Simulation summary

Ca2Cu3Ga4Si (P-4m2) was studied in r2SCAN, where its states at the Fermi level equals 0.35 per eV per atom.